Simulation summary

CuHg2GaSeS3 (space group P1) was studied in DFT (PBEsol), where its cell volume V (8 atoms) equals 178.4 Å³.
Cu6YSb (space group No. 123) was studied in HISS, where its volume of the conventional unit cell equals 125.6 Å³ and its number of atoms in the cell equals 8.
Within r2SCAN+rVV10, SnY4SbN (space group No. 63) is found to have a unit cell volume of 689.1 Å³ and a number of atoms in the cell of 28.
Al2Ba3Sb4 (space group No. 12) was studied in HSE06 hybrid DFT, where its unit cell volume (Z = 2) equals 658.3 Å³.
RuCoGa2 (space group P4/mmm) was studied in PET-OMAD-S (machine-learned potential), where its volume of the conventional unit cell equals 49.83 Å³, its number of atoms in the cell equals 4 and its volume per atom equals 12.46 Å³.
C7Si (space group No. 156) was studied in GFN1-xTB (tight binding), where its unit cell volume (Z = 1) equals 54.48 Å³.
Sn4S7O (space group No. 1) was studied in DFT (PBEsol), where its unit cell volume (12 atoms) equals 315.0 Å³ and its volume per atom equals 26.25 Å³.
Hg2AsI (space group No. 51) was studied in r2SCAN+D4, where its unit cell volume (16 atoms) equals 529.9 Å³ and its volume per atom equals 33.12 Å³.
Within r2SCAN meta-GGA, Sr10As2Se7 (space group No. 14) is found to have a unit cell volume of 2427 Å³ and a number of formula units Z of 4.
MgIn2S4 (space group Imma) was studied in r2SCAN+rVV10, where its volume of the conventional unit cell (Z = 4) equals 616.3 Å³.
Within DFT (PBEsol), VZr2HfO8 (space group No. 38) is found to have a volume of the unit cell of 253.7 Å³ and a number of formula units Z of 2.
Within LDA+U, Pb2SSe (space group No. 156) (remark: doubtful) is found to have a unit cell volume (4 atoms) of 128.7 Å³.
MnBa2TeSe2 (space group No. 62) was studied in r2SCAN+rVV10, where its volume of the unit cell equals 768.2 Å³ and its number of atoms in the cell equals 24.
CuRuTi2 (space group No. 99) was studied in DFT (PBEsol), where its cell volume (4 atoms) equals 56.25 Å³.
Ta2W2S7Te (space group P3m1) was studied in rev-vdW-DF2, where its unit cell volume equals 231.4 Å³ and its number of atoms in the cell equals 12.
Within N12, BaMgAgGa (space group R3m) is found to have a cell volume V (hexagonal axes, Z = 3) of 331.2 Å³ and a volume per atom of 27.60 Å³.